PBE gives PbLu2O4 in Cmcm a calculated least direct gap of 2.39 eV.
r2SCAN+rVV10 predicts that CsCa2Cl5 in Cmcm has a calculated least direct gap of 5.64 eV.
HSE06 gives Bi2O2Se in I4/mmm a calculated least direct gap of 2.19 eV.
r2SCAN predicts that Tb2MnN3 in Immm (remark: 4f levels left out) has a calculated least direct gap of 0.33 eV.
r2SCAN+rVV10 predicts that Rb3(OH)3·2H2O in Pm has a calculated least direct gap of 4.49 eV.
HSEsol gives LiBaSb in Amm2 a calculated least direct gap of 0.54 eV and a density of 4.83 g/cm³.
HSE06 predicts that BiTaOF6 in Cmme has a calculated least direct gap of 4.83 eV and a calculated band gap with spin-orbit coupling of 4.38 eV.
HSE06 gives NaHfF5 in C2/c a calculated least direct gap of 9.07 eV.